Computed values

Crystal; Space group; Case; Method; Result
CoMn; Pmma, no. 51; ε_biax = -0.5% in the (001) plane; PBEsol; lowest optical phonon at the zone centre (negative if imaginary) 159.8 cm⁻¹
Mg4O5Zn; C2/m, no. 12; -; HSE06; theoretical band gap 5.4 eV
Ga6Mg5Sc; Immm, no. 71; -; r²SCAN; "mean Bader charge (Sc) 1.37 e; mean Bader charge (Mg) 1.52 e; mean Bader charge (Ga) -1.49 e"
AuTe4V; P2/m, no. 10; -; r²SCAN+rVV10; theoretical band gap 0.0 eV
La2ScAl2; P4/mbm; -; r²SCAN; "colour CIELAB (L*) 78; colour CIELAB (a*) -3; colour CIELAB (b*) 1; colour CIELAB (C*) 3"
CoF6Fr2Li; C2/m, no. 12; -; r²SCAN+U; "mean Bader basin volume (Fr) 35.7 Å³; mean Bader basin volume (Li) 3.5 Å³; mean Bader basin volume (Co) 7.3 Å³; mean Bader basin volume (F) 15.1 Å³"
Al2O4Sr; C2, no. 5; ε_biax = +1.5% in the (010) plane; rigid-ion Morse (force field); "energy relative to the unstrained cell 2.038 meV/atom; mean in-plane stress, positive in tension 1.632 GPa"
tetragonal SnO(001)/cubic CdS(100) heterostructure; -; -; r²SCAN+rVV10 with HSE06 band edges; "valence offset (film less substrate) 1.01 eV; conduction offset (film less substrate) -0.858 eV"